DFT results

Compound & Symmetry & Theory & Unit cell volume (20 atoms) [Å³] \\
\hline
LuAlO₃ (LuAP) & I4/mcm & SevenNet-l3i5 (machine-learned potential) & 199.2 \\